DFT results

Rb4HfO4 (P-1); r2SCAN with spin–orbit coupling; valence-band spin-splitting energy: 0.00 meV; VB spin-splitting coefficient α: 0.00 eV Å; CB spin splitting: 0.00 meV; conduction-band spin-splitting constant α: 0.00 eV Å
Ba2Sr6IrPt (Fm-3m); r2SCAN (remark: metallic, and in good metals electrons carry most of the heat); bulk/shear modulus ratio: 1.77; compressional wave velocity: 3.00 km s⁻¹; transverse speed of sound: 1.70 km s⁻¹; v_m: 1.89 km s⁻¹; T_Debye: 159 K; minimum lattice thermal conductivity: 0.28 W m-1 K-1
Ca2YPaO6 (R3); r2SCAN; enthalpy of formation: -3.7 eV/atom
SrPd2In5 (Immm); r2SCAN; mean net atomic charge of Sr from Bader analysis: 1.42 e; mean net atomic charge of Pd from Bader analysis: -1.00 e; mean net atomic charge of In from Bader analysis: 0.11 e
Ba2Si (Pnma); r2SCAN; per-atom electron population of the occupied Ba(5p) states: 6.0; mean energy of the filled barium 5p states measured from the valence band edge: -14.03 eV; per-atom electron population of the occupied Si(3p) states: 4.3; mean energy of the filled silicon 3p states measured from the valence band edge: -0.90 eV
BaPuN2 (P6_3/mmc); r2SCAN; solar absorptance at zero transmittance: 69 %; visible light transmission (VLT) through a 10 nm film: 57 %; energy width ΔE of the hyperbolic window: 0.00 eV; average interband ε₂ between 800 and 2500 nm: 5.8
MgHgZn2Se4 (I-42m); perturbation theory (r2SCAN); high-frequency dielectric constant used as input to AMSET: 6.5
ScNb4Mn5 (P4/mmm); r2SCAN; unscreened Drude ħω_p: 3.73 eV; smallest principal value of unscreened ħω_p: 2.02 eV; first (lowest) plasmon energy: 12.77 eV; solar absorptance at zero transmittance: 40 %; visible light transmission (VLT) through a 10 nm film: 15 %; energy width ΔE of the hyperbolic window: 0.00 eV
YAu2Ga (R-3m); r2SCAN; bare plasma frequency ω_pl: 6.64 eV; rms band velocity at the Fermi level: 9.55 ×10⁵ m/s; product of resistivity and mean free path: 11.0 ×10⁻¹⁶ Ω m²; smallest principal plasma frequency: 5.43 eV; ħω_p (max): 7.16 eV; ρλ along the most favorable axis: 9.79 ×10⁻¹⁶ Ω m²
KBeCrTe3 (Cmcm); r2SCAN+rVV10; mean net atomic charge of K from Bader analysis: 0.80 e; mean net atomic charge of Be from Bader analysis: 1.54 e; mean net atomic charge of Cr from Bader analysis: 1.05 e; mean net atomic charge of Te from Bader analysis: -1.13 e
Ti0.63Ta0.24La0.13O2.055 glass; r2SCAN+rVV10 (remark: a learned potential made the glass); Cahill-Pohl lower limit to the thermal conductivity at room temperature: 1.0 W m-1 K-1; Cahill-Pohl minimum thermal conductivity at high temperature: 1.1 W m-1 K-1; longitudinal speed of sound: 5.41 km s⁻¹; shear-wave velocity V_S: 2.74 km s⁻¹
CrGa2Sb2(010) surface (Ibam), slab thickness = 11.7 Å; HSE06; computed band-gap energy: 0.0 eV
beta′-TaRu; r2SCAN; real part of the dielectric function at 633 nm: 6.9; imaginary dielectric function ε_2(633 nm): 20
Rb2SrO2 (P-3m1); SevenNet-l3i5 (machine-learned potential); lowest optical-branch frequency at the BZ center (negative for an imaginary mode): 53.58 cm^-1
PtAg (Pm-3m); r2SCAN; density: 15.45 g cm⁻³; average nearest-neighbor distance: 2.765 Å; unit cell dimension a: 3.193 Å; average Ag-site bond length (8 nearest neighbors): 2.765 Å
Ba3Pd4Bi4 (Immm); r2SCAN+rVV10; ε_2 at 3 eV excluding the intraband (Drude) term: 7.8; ε_2 at 5 eV excluding the intraband (Drude) term: 6.4
SrFe2Ge2 (C2/m); r2SCAN; 11 component of the elastic stiffness tensor in Voigt notation: 117 GPa; 12 component of the elastic stiffness tensor in Voigt notation: 38.9 GPa; 13 component of the elastic stiffness tensor in Voigt notation: 36.2 GPa; 22 component of the elastic stiffness tensor in Voigt notation: 140 GPa; 23 component of the elastic stiffness tensor in Voigt notation: 35.9 GPa; 33 component of the elastic stiffness tensor in Voigt notation: 134 GPa
InGaS2 (P6_3mc); r2SCAN+D4; electron band mass: 0.20 m_0
Ca3MgO4(001) surface (Pmmm), terminated by a half-occupied layer of CaO, with Ca beneath; r2SCAN; Ca surface-atom displacement along the outward normal, referenced to the slab center: -0.20 Å; O surface-atom displacement along the outward normal, referenced to the slab center: -0.11 Å
AcAg2HgF8 (P-1); r2SCAN; enthalpy of formation: -2.4 eV/atom
NH4(H3PO4)(H2PO4) (P2_1/c); r2SCAN+rVV10; energy above the ground-state hull: 0.0 meV atom⁻¹; E_coh: 4.22 eV/atom; density: 2.00 g cm⁻³
LaCu2Ge2 (P4/nmm); r2SCAN; principal EFG component V_zz at the La site: 4.14 ×10²¹ V/m²; EFG asymmetry (La): 0.00; modulus of the lanthanum nuclear quadrupole coupling e²Qq/h: 20.6 MHz; highest La NQR frequency: 4.42 MHz
CsAg2NbBr8 (P-1); r2SCAN+rVV10; atomic volume: 33 Å3/atom
Sr2ScNbO6 (I4/m), at the lattice parameters of Sr2FeNbO6; evGW0@r2SCAN; computed smallest direct gap: 5.269 eV
Y3VPt12 (P4/mmm); r2SCAN; G: 81.4 GPa; modulus of elasticity: 215 GPa; Poisson's ratio ν: 0.32; density: 16.6 g cm⁻³; bulk modulus under hydrostatic loading: 198 GPa; universal elastic anisotropy (A_U): 0.27
KSb(SO4)2 (P2_1/c); r2SCAN; modulus of the antimony nuclear quadrupole coupling e²Qq/h: 388 MHz; highest Sb NQR frequency: 116 MHz
ZrCl2 (P-1); r2SCAN+rVV10; mean atoms-in-molecules (AIM) basin volume for Zr: 15.9 Å3; mean atoms-in-molecules (AIM) basin volume for Cl: 27.5 Å3
C16H20O2S (P-1); r2SCAN+rVV10; effective mass m_n* for electrons 14° away from [1−10]: 3.5 m_0; effective mass m_n* for electrons 19° away from [110]: 5.0 m_0; electron m* at 5° relative to the c axis: 19 m_0
Al–O glass (40 at.% Al and 60 at.% O), Ir_Al defect, site-averaged, E_F at VBM, μ from fcc Ir and fcc Al; r2SCAN (remark: the same calculation in HSE06 failed its lab check; a learned potential made the glass); defect formation energy E_f in the +2 charge state: 7.07 eV; defect formation energy E_f in the +1 charge state: 7.18 eV; defect formation energy E_f in the 0 charge state: 8.51 eV; defect formation energy E_f in the -1 charge state: 11.28 eV; defect formation energy E_f in the -2 charge state: 14.61 eV
Sm(IO3)3 (P2_1/c), Cl_O defect, Wyck. 4e, frac. coords [0.36, 0.66, 0.05]; HSE06 (remark: 4f levels left out); (+/0) donor level above the valence band: 2.08 eV; (+/0) donor level below the conduction band: 2.91 eV; (0/-) acceptor level above the valence band: 3.08 eV; (0/-) acceptor level below the conduction band: 1.92 eV
CaHg8(110) surface (I4/mmm); r2SCAN; surface energy per unit area: 0.3 J/m²
Pd13B2 (P-1), P_i defect; r2SCAN; single-atom phosphorus binding energy in the host: 1.24 eV; change in cell volume induced by one extra phosphorus atom: 18.8 Å3; total magnetic moment of the cell with one extra P atom relative to the pristine cell: 0.00 μB